orthorhombic lanthanum lutetium oxide was studied in r2SCAN, where its shear modulus equals 75 GPa and its Young's modulus equals 193 GPa.

Within r2SCAN, tetragonal Y₅PtCu₂ (I4/mcm, no. 140) is found to have a plasma frequency of 2.15 eV, a rms Fermi velocity of 2.11 ×10⁵ m/s, a resistivity times mean free path of 24.5 ×10⁻¹⁶ Ω m², a lowest plasma frequency of 1.89 eV, a highest plasma frequency of 2.27 eV and a resistivity times mean free path along best axis of 22.2 ×10⁻¹⁶ Ω m².

Within r2SCAN shifted to the HSE06 gap with spin–orbit coupling, orthorhombic Li₃BaSr₂BiSb₂ (Amm2, no. 38) is found to have a refractive index at long wavelengths of 3.02, an electronic permittivity of 9.13, a refractive index at 589 nm of 4.02, a birefringence at long wavelengths of 0.009, a birefringence at 589 nm of 0.186 and an onset of direct absorption at 1 per μm of 1.64 eV.

CeIr2Si2 (I4/mmm) was studied in r2SCAN, where its resistivity times mean free path along worst axis equals 39.7 ×10⁻¹⁶ Ω m².

monoclinic KCo₂F₆ (C2/m, no. 12) was studied in r2SCAN+U, where its distance to the next valence band of its spin equals 0.03 eV.

Within r2SCAN+rVV10, orthorhombic CaIn₂SnBi₂ (Pmc2₁, no. 26) is found to have a permittivity at 633 nm (ε1) of -10 and a permittivity at 633 nm (ε2) of 29.

Within r2SCAN, tetragonal Zr₂WSi₂ (P4/mbm, no. 127) is found to have an absorption of a small sphere in water (400 to 700 nm) of 13 μm²/μm³ and an absorption of a small sphere in water (700 to 1350 nm) of 4.3 μm²/μm³.

Within r2SCAN, monoclinic Pt₈Ga₂Si (C2/m, no. 12) is found to have a resistivity times mean free path along worst axis of 34.4 ×10⁻¹⁶ Ω m².

ReTeS (F-43m) was studied in HSE06 with spin–orbit coupling, where its undoped carriers of each sign (300 K) equals 4.3e+15 per cm³, its undoped carriers of each sign (600 K) equals 9.8e+17 per cm³ and its undoped carriers of each sign (900 K) equals 9.5e+18 per cm³.

orthorhombic RuOCl₂ (Immm, no. 71) (pressurized to 4 GPa) was studied in r2SCAN+D3(BJ), where its volume equals 17 Å³ per atom.

SrZn2As2 (P-3m1) was studied in r2SCAN, where its highest polar longitudinal frequency equals 228 cm-1.

Within r2SCAN+rVV10, a film of NiGe (001) on hexagonal BN (0001) (remark: this method failed a lab check: work of separation) is found to have a work of separation of 0.347 J/m².